Simulation summary

- tetragonal CaRh3Zr2 (P4/mmm): DFT (r2SCAN) r2SCAN square-wire resistivity ρ (w = 8 nm, T = 300 K, any SOC correction included) 20.1 μΩ cm, Drude momentum relaxation time of electrons at 300 K in r2SCAN, with any spin-orbit coupling correction included 16.5 fs, phonon-limited resistivity at 77 K from the Ziman formula (r2SCAN, including any spin-orbit correction) 3.17 μΩ cm, Drude plasma frequency from r2SCAN, SOC-corrected where applicable 4.27 eV, phonon-limited TCR at 300 K (r2SCAN, including any SOC correction) 0.349 % per K, maximum-to-minimum directional resistivity ratio 1.51
- trigonal AsS2Sc3 (P-3m1), spin-orbit: if heavy: DFT (r2SCAN) r2SCAN square-wire resistivity ρ (w = 8 nm, T = 300 K, any SOC correction included) 42.7 μΩ cm
- orthorhombic NTiZr2 (Immm): DFT (r2SCAN) r2SCAN square-wire resistivity ρ (w = 8 nm, T = 300 K, any SOC correction included) 29.4 μΩ cm, Drude momentum relaxation time of electrons at 300 K in r2SCAN, with any spin-orbit coupling correction included 11.2 fs, phonon-limited resistivity at 77 K from the Ziman formula (r2SCAN, including any spin-orbit correction) 4.41 μΩ cm, Drude plasma frequency from r2SCAN, SOC-corrected where applicable 3.52 eV, phonon-limited TCR at 300 K (r2SCAN, including any SOC correction) 0.387 % per K, maximum-to-minimum directional resistivity ratio 2.52